DFT results

According to GGA-PBEsol, WC-type TaC (P-6m2) has a volume of the unit cell of 22.68 Å³ and a number of atoms in the cell of 2.
According to optB86b-vdW, ordered Sn0.5Si0.5Se (#26) has a volume of the unit cell of 192.0 Å³ and a number of atoms in the cell of 8.